First-principles data

r2SCAN with HSE06 band edges gives an Al3Cr gate on a-SiO2 (remark: a learned potential made the glass; doubtful) a hole injection barrier of 5.321 eV.
r2SCAN with HSE06 band edges predicts that MoSi3 on amorphous Al2O3 (remark: a learned potential made the glass; doubtful) has a hole injection barrier of 4.226 eV.